[DFT (PBEsol)] Cs2SN2 (R-3m): energy of formation = -0.64 eV/atom
[DFT (r2SCAN)] Hf5MoN6 (C2/m): energy of formation = -1.64 eV/atom
[r²SCAN+rVV10] Li3CuI4 (I-42m): energy of formation = -1.05 eV/atom
[r²SCAN+rVV10] C4H10Cl4MoO2 (Cc): energy of formation = -0.56 eV/atom
[DFT-LDA] Ag2CuSbTe4 (I-42m): energy of formation = 0.04 eV/atom
[DFT (r2SCAN)] Fr2GaF5 (P4/mmm): energy of formation = -3.00 eV/atom
[r²SCAN+SOC] Nb4RuAlC2 (P-6m2): energy of formation = -0.54 eV/atom
[r²SCAN+rVV10] SrAs (Pbca): energy of formation = -1.22 eV/atom